Simulation summary

We ran r²SCAN linear response on CsCoO₂ [I4̄2d] and found that its magnon bandwidth by linear response is 131 meV, its Curie-Weiss temperature by linear response is -694 K and its magnon speed by linear response is 46.0 km/s. When PbF2 [Fm-3m] is calculated with PBE (remark: doubtful), the static dielectric constant is 33. Experiment gives it a static permittivity of 29.3 (cubic). We ran r2SCAN on LiTaOsSn [F4̄3m] and found that its shear modulus is 88 GPa and its Young's modulus is 229 GPa. When an ultrathin sheet of Sn₃SSe₅ [P31m] (1-layer slab) is calculated with PET-OMat-S+D3(BJ) (machine-learned potential), the cleavage energy is 0.4 J/m2. We ran r²SCAN+U on Cs₄Mn₃V₄O₁₅ [R3] and found that its theoretical least direct gap is 1.96 eV. When Sc₂TcO₅ [C2/m] is calculated with a learned potential, on a structure that the potential relaxed and DFT didn't, the volume by a learned potential, on a structure that it relaxed and DFT didn't is 11.28 Å³ per atom, the formation energy by a learned potential, on a structure that it relaxed and DFT didn't is -3.034 eV per atom and the energy above rivals by a learned potential, on a structure that it relaxed and DFT didn't is 26 meV per atom. We ran PBEsol+SOC on RuCu [P6̄m2] and found that its volume is 13 Å³/atom. We ran r²SCAN+rVV10 on potassium tetrabromogallate (KGaBr₄) [P2₁2₁2₁] and found that its density is 3.52 g/cm³ and its cohesive energy is 2.99 eV/atom. We ran r²SCAN+D4, from the Fermi surface on Nb₂Te [P4/mmm] and found that its mean plasma frequency is 3.54 eV. We ran r²SCAN+rVV10 on (HF)₂(CO₂) [Cm] and found that its formation energy is -1.5 eV/atom. When KMgBi [P4/nmm] is calculated with LDA, the hole mass (harmonic mean over directions) is 0.424 m_e, the shear modulus (Hill average) is 15.17 GPa, the Young's modulus (Hill average) is 38.11 GPa, the elastic constant C11 is 58.36 GPa and the elastic constant C12 is 9.78 GPa. We ran PBEsol+DMFT at 1200 K with a fixed double counting, paramagnetic on Co₇Ge [Im3̄m] (double counting: fixed, kelvin: 1200) and found that its paramagnet's gap by DMFT is 0.0 eV, its mass enhancement by DMFT is 2.5, its electronic heat capacity coefficient γ by DMFT, per formula unit is 236.5 mJ/(mol K²), its paramagnet's largest lasting local moment along one axis by DMFT is 1.4 μB and its largest instantaneous local moment along one axis by DMFT is 1.77 μB. We ran r2SCAN on Sr₃Zn₃Sb₄ [I4̄3d] and found that its volume is 27 Å³/atom. When BaAuInBi [Cmcm] is calculated with r²SCAN+rVV10, the density is 8.98 g/cm³, the energy above competing phases is 41 meV/atom, the cohesive energy is 3.51 eV/atom and the states at Fermi level is 0.41 per eV per atom. We ran r2SCAN on Ni₂BeSi₂ [P3m1] and found that its volume is 11 Å³/atom. We ran r2SCAN on LuOsB2 [Pnma] and found that its shear modulus is 141.9 GPa and its Young's modulus is 353 GPa.